DFT results

LaPd4Sb (space group Cmmm)
functional: r2SCAN meta-GGA
ε″ (interband, 0.5 eV): 47
ε″ (interband, 0.75 eV): 44
ε″ (interband, 1 eV): 31
ε″ (interband, 1.25 eV): 29
ε″ (interband, 1.5 eV): 23
ε″ (interband, 2 eV): 14

Ba2InBi2 (space group #127)
functional: r2SCAN+rVV10
ε″ (interband, 3 eV): 13
ε″ (interband, 5 eV): 5.3

Mg2AgAu3 (space group #12)
functional: r2SCAN meta-GGA
ε″ (interband, 0.5 eV): 80
ε″ (interband, 0.75 eV): 60
ε″ (interband, 1 eV): 47
ε″ (interband, 1.25 eV): 29
ε″ (interband, 1.5 eV): 23
ε″ (interband, 2 eV): 12

Ba4Sn2F (space group I4/mmm)
functional: r2SCAN meta-GGA
ε″ (interband, 0.5 eV): 11
ε″ (interband, 0.75 eV): 9.2
ε″ (interband, 1 eV): 3.2
ε″ (interband, 1.25 eV): 3.5
ε″ (interband, 1.5 eV): 10
ε″ (interband, 2 eV): 9.4